TlInCl4 in P2/c by HSEsol → magnetic moment per formula unit 0.00 μB
AcSCl in F-43m by DFT-r2SCAN → magnetic moment per formula unit 0.00 μB
magnesium chromite in Cmcm, No. 63 by revTPSS (remark: in its own antiferromagnetic order) → magnetic moment per formula unit 0.00 μB
ZnFe2GeN4 in I212121, No. 24 by DFT-r2SCAN → magnetic moment per formula unit 0.00 μB
magnesium difluoride in C2/m, No. 12 by DFT-HSE06 → magnetic moment per formula unit 0.00 μB
chalcopyrite BeGeN2 by DFT-HSE06 → magnetic moment per formula unit 0.00 μB
GaWN3 in Cc, No. 9 by DFT-r2SCAN → magnetic moment per formula unit 0.00 μB
InAlS3 in R3m, No. 160 by r2SCAN+rVV10 → magnetic moment per formula unit 0.00 μB
lithium tetrafluoroaurate in C2/c, No. 15 by DFT-HSE06 → magnetic moment per formula unit 0.00 μB
Fe5Co2Ni3 in P4/mmm, No. 123 by DFT-PBEsol (remark: another spin order may be lower) → magnetic moment per formula unit 17.40 μB
Bi3TeI3F4 in P3m1, No. 156 by r2SCAN+rVV10 → magnetic moment per formula unit 0.00 μB
CoFe in R-3m, No. 166 by rSCAN → magnetic moment per formula unit 4.84 μB
Mg23ON15H in P1 by r2SCANh → magnetic moment per formula unit 0.00 μB
La3MgBi5 in P63/mcm, No. 193 by DFT-r2SCAN → magnetic moment per formula unit 0.00 μB
ScIr2P2 in P-3m1, No. 164 by DFT-r2SCAN → magnetic moment per formula unit 0.00 μB
Bi3SBr3 in C2/m, No. 12 by r2SCAN+rVV10 → magnetic moment per formula unit 0.00 μB
Ni8N in Fm-3m, No. 225 by DFT (LDA) → magnetic moment per formula unit 2.06 μB
Co3Sn2Sb in P4/mmm, No. 123 by DFT-PBEsol (remark: another spin order may be lower) → magnetic moment per formula unit 1.10 μB
ZrMoP in P-62m, No. 189 by DFT-PBE → magnetic moment per formula unit 0.00 μB
ferrous telluride in Amm2, No. 38 by DFT-r2SCAN → magnetic moment per formula unit 0.00 μB
NiHg4As4P6 in F-43m, No. 216 by r2SCAN+rVV10 → magnetic moment per formula unit 0.00 μB
TlZn2NpBr8 in R-3, No. 148 by r2SCAN+rVV10 → magnetic moment per formula unit 4.00 μB
Mn2Co3Ga in Cmmm, No. 65 by DFT-r2SCAN → magnetic moment per formula unit 0.00 μB
Ca2ScNbSb2 in P-4m2, No. 115 by r2SCAN+rVV10 → magnetic moment per formula unit 0.00 μB
CsLaS2 in P-3m1, No. 164 by r2SCAN+rVV10 → magnetic moment per formula unit 0.00 μB
RbBaTa2Nb3O9 in P4mm by DFT-r2SCAN → magnetic moment per formula unit 0.00 μB
monoclinic manganese(II) metavanadate by DFT-r2SCAN (remark: the magnetic order is undecided) → magnetic moment per formula unit 0.00 μB
ZnAlSiAsTe3 in Cm, No. 8 by DFT-HSE06 → magnetic moment per formula unit 0.00 μB
Li3Ba2AgTe4 in P-3m1 by r2SCAN+rVV10 → magnetic moment per formula unit 0.00 μB
Cr2TiNbHf2N6 in C2, No. 5 by BEEF-vdW (remark: another spin order may be lower) → magnetic moment per formula unit 4.26 μB
CuMgScS3 in P63mc, No. 186 by r2SCAN+rVV10 → magnetic moment per formula unit 0.00 μB
TaFeAl2 in P1 by DFT-r2SCAN → magnetic moment per formula unit 0.89 μB